With r2SCAN, we obtain for Na2ZnSi2O6 (C2/c, No. 15) a second-order elastic constant C11 of 108 GPa, a second-order elastic constant C12 of 55.2 GPa, a second-order elastic constant C13 of 59.8 GPa, a second-order elastic constant C22 of 125 GPa, a second-order elastic constant C23 of 51.9 GPa and a second-order elastic constant C33 of 148 GPa.

With r2SCAN, we obtain for the Nb-Ni-Ga compound Nb4NiGa (P4/mcc, No. 124) a second-order elastic constant C11 of 303 GPa, a second-order elastic constant C12 of 129 GPa, a second-order elastic constant C13 of 121 GPa, a second-order elastic constant C33 of 328 GPa, a second-order elastic constant C44 of 115 GPa and a second-order elastic constant C66 of 109 GPa.

With r2SCAN, we obtain for Pb2Ti4O9F2 (C2/m, No. 12) a second-order elastic constant C11 of 200 GPa, a second-order elastic constant C12 of 103 GPa, a second-order elastic constant C13 of 81.0 GPa, a second-order elastic constant C22 of 286 GPa, a second-order elastic constant C23 of 103 GPa and a second-order elastic constant C33 of 164 GPa.

Calculations on the Ba-Ru-Ga compound BaRuGa3 (Pm-3m, No. 221) with r2SCAN yield a second-order elastic constant C11 of 207 GPa, a second-order elastic constant C12 of 19.3 GPa and a second-order elastic constant C44 of 28.7 GPa.

With r2SCAN, we obtain for Sc5Mg4Ni (P4/mmm) a second-order elastic constant C11 of 107 GPa, a second-order elastic constant C12 of 21.4 GPa, a second-order elastic constant C13 of 49.2 GPa, a second-order elastic constant C33 of 64.6 GPa, a second-order elastic constant C44 of 52.1 GPa and a second-order elastic constant C66 of 20.2 GPa.

Calculations on Nb2OF8 (P2/c, No. 13) with r2SCAN+rVV10 yield a second-order elastic constant C46 of 0.1 GPa.

Calculations on Cr3MoSe8 (Pm) with r2SCAN+rVV10 yield a second-order elastic constant C46 of -3.1 GPa.

With r2SCAN, we obtain for hP16-WB3 a second-order elastic constant C11 of 667 GPa, a second-order elastic constant C12 of 106 GPa, a second-order elastic constant C13 of 168 GPa, a second-order elastic constant C33 of 489 GPa and a second-order elastic constant C44 of 275 GPa.

Calculations on C12H30N2O14 (P-1, No. 2) with r2SCAN+rVV10 yield a second-order elastic constant C45 of 2.3 GPa, a second-order elastic constant C46 of -1.2 GPa and a second-order elastic constant C56 of -1.2 GPa.

With r2SCAN+U, we obtain for Li12Mo5O17 (P-1) a second-order elastic constant C45 of 0.1 GPa, a second-order elastic constant C46 of 5.1 GPa and a second-order elastic constant C56 of 2.4 GPa.

With r2SCAN, we obtain for Ag5O2(PO4)2 (P-1) a second-order elastic constant C45 of 4.3 GPa, a second-order elastic constant C46 of 0.1 GPa and a second-order elastic constant C56 of -6.5 GPa.

With r2SCAN, we obtain for MoP2 (molybdenum phosphide) (C2/m, No. 12) a second-order elastic constant C44 of 129 GPa, a second-order elastic constant C55 of 129 GPa, a second-order elastic constant C66 of 116 GPa, a second-order elastic constant C15 of -11.8 GPa, a second-order elastic constant C25 of -6.6 GPa and a second-order elastic constant C35 of 7.8 GPa.

Calculations on C4H8ErNO8 (P21, No. 4) with r2SCAN+rVV10 yield a second-order elastic constant C11 of 93.3 GPa, a second-order elastic constant C12 of 28.3 GPa, a second-order elastic constant C13 of 33.4 GPa, a second-order elastic constant C22 of 50.5 GPa, a second-order elastic constant C23 of 29.9 GPa and a second-order elastic constant C33 of 68.4 GPa.

Calculations on C2H8CaO6P2 (C2/c, No. 15) with r2SCAN+rVV10 yield a second-order elastic constant C11 of 24.9 GPa, a second-order elastic constant C12 of 10.3 GPa, a second-order elastic constant C13 of 11.8 GPa, a second-order elastic constant C22 of 36.3 GPa, a second-order elastic constant C23 of 26.8 GPa and a second-order elastic constant C33 of 56.5 GPa.

With r2SCAN, we obtain for Sc3Hf4ZrN8 (scandium hafnium zirconium nitride) (R-3m, No. 166) a second-order elastic constant C11 of 493 GPa, a second-order elastic constant C12 of 124 GPa, a second-order elastic constant C13 of 137 GPa, a second-order elastic constant C33 of 474 GPa, a second-order elastic constant C44 of 194 GPa and a second-order elastic constant C14 of -17.8 GPa.

With r2SCAN, we obtain for SrMg2CrN4 (strontium magnesium chromium nitride) (Pmn21, No. 31) a second-order elastic constant C11 of 184 GPa, a second-order elastic constant C12 of 115 GPa, a second-order elastic constant C13 of 94.7 GPa, a second-order elastic constant C22 of 138 GPa, a second-order elastic constant C23 of 50.1 GPa and a second-order elastic constant C33 of 206 GPa.

Calculations on the Hf-Cu-Zn compound Hf3Cu4Zn2 (C2/m, No. 12) with r2SCAN yield a second-order elastic constant C46 of -25.5 GPa.

Calculations on the Y-Ni-Ga compound Y3NiGa5 (P-62m, No. 189) with r2SCAN yield a second-order elastic constant C11 of 157 GPa, a second-order elastic constant C12 of 50.2 GPa, a second-order elastic constant C13 of 58.7 GPa, a second-order elastic constant C33 of 167 GPa and a second-order elastic constant C44 of 88.2 GPa.

With r2SCAN, we obtain for the Ca-Mg-In compound Ca3Mg2In9 (Immm, No. 71) a second-order elastic constant C44 of 21.9 GPa, a second-order elastic constant C55 of 20.1 GPa and a second-order elastic constant C66 of 16.3 GPa.

Calculations on Hf3Ni4Si4 (hafnium nickel silicide) (Immm, No. 71) with r2SCAN yield a second-order elastic constant C11 of 338 GPa, a second-order elastic constant C12 of 126 GPa, a second-order elastic constant C13 of 109 GPa, a second-order elastic constant C22 of 326 GPa, a second-order elastic constant C23 of 98.3 GPa and a second-order elastic constant C33 of 375 GPa.

With r2SCAN, we obtain for the Cr-Ni-Rh compound Cr2Ni6Rh (Fmmm, No. 69) a second-order elastic constant C11 of 264 GPa, a second-order elastic constant C12 of 137 GPa, a second-order elastic constant C13 of 154 GPa, a second-order elastic constant C22 of 271 GPa, a second-order elastic constant C23 of 146 GPa and a second-order elastic constant C33 of 265 GPa.

Calculations on Y6Si2PSe3 (C2/m, No. 12) with r2SCAN yield a second-order elastic constant C44 of 73.7 GPa, a second-order elastic constant C55 of 46.2 GPa, a second-order elastic constant C66 of 42.4 GPa, a second-order elastic constant C15 of 14.3 GPa, a second-order elastic constant C25 of -7.1 GPa and a second-order elastic constant C35 of -5.9 GPa.

Calculations on C17H9Cl2NO3Pb (P-1, No. 2) with r2SCAN+rVV10 yield a second-order elastic constant C45 of -3.9 GPa, a second-order elastic constant C46 of -3.8 GPa and a second-order elastic constant C56 of 3.3 GPa.

Calculations on Ca2InOsO6 (P21/c) with r2SCAN yield a second-order elastic constant C11 of 244 GPa, a second-order elastic constant C12 of 135 GPa, a second-order elastic constant C13 of 106 GPa, a second-order elastic constant C22 of 286 GPa, a second-order elastic constant C23 of 110 GPa and a second-order elastic constant C33 of 270 GPa.

Calculations on the Mg-Rh-Au-Ga compound Mg3RhAu2Ga3 (P-62m, No. 189) with r2SCAN yield a second-order elastic constant C11 of 161 GPa, a second-order elastic constant C12 of 85.6 GPa, a second-order elastic constant C13 of 80.3 GPa, a second-order elastic constant C33 of 85.0 GPa and a second-order elastic constant C44 of 51.0 GPa.

Calculations on Na2Pd(NO2)4 (Pna21, No. 33) with r2SCAN yield a second-order elastic constant C11 of 43.7 GPa, a second-order elastic constant C12 of 17.6 GPa, a second-order elastic constant C13 of 18.7 GPa, a second-order elastic constant C22 of 30.3 GPa, a second-order elastic constant C23 of 22.7 GPa and a second-order elastic constant C33 of 50.0 GPa.

With r2SCAN, we obtain for VCrAs4 (vanadium chromium arsenide) (Cm, No. 8) a second-order elastic constant C44 of 103 GPa, a second-order elastic constant C55 of 84.4 GPa, a second-order elastic constant C66 of 74.4 GPa, a second-order elastic constant C15 of 8.4 GPa, a second-order elastic constant C25 of 8.8 GPa and a second-order elastic constant C35 of -6.7 GPa.

With r2SCAN, we obtain for the Nb-Mo-Co compound Nb6Mo5Co (Immm, No. 71) a second-order elastic constant C11 of 321 GPa, a second-order elastic constant C12 of 135 GPa, a second-order elastic constant C13 of 189 GPa, a second-order elastic constant C22 of 378 GPa, a second-order elastic constant C23 of 131 GPa and a second-order elastic constant C33 of 325 GPa.

Calculations on Cu2Ge (P4/nmm) with r2SCAN yield a second-order elastic constant C11 of 153 GPa, a second-order elastic constant C12 of 100 GPa, a second-order elastic constant C13 of 94.4 GPa, a second-order elastic constant C33 of 231 GPa, a second-order elastic constant C44 of 15.0 GPa and a second-order elastic constant C66 of 45.5 GPa.

With r2SCAN+rVV10, we obtain for K3AlSe3 (potassium aluminum selenide) (P21/c, No. 14) a second-order elastic constant C44 of 7.9 GPa, a second-order elastic constant C55 of 9.8 GPa, a second-order elastic constant C66 of 6.9 GPa, a second-order elastic constant C15 of 3.3 GPa, a second-order elastic constant C25 of -2.5 GPa and a second-order elastic constant C35 of 3.4 GPa.

Calculations on anhydrous carnotite (KUVO6) with r2SCAN yield a second-order elastic constant C46 of -7.4 GPa.

With r2SCAN, we obtain for Ga2SeS2 (Cc, No. 9) a second-order elastic constant C11 of 57.1 GPa, a second-order elastic constant C12 of 16.8 GPa, a second-order elastic constant C13 of 19.8 GPa, a second-order elastic constant C22 of 56.9 GPa, a second-order elastic constant C23 of 25.4 GPa and a second-order elastic constant C33 of 113 GPa.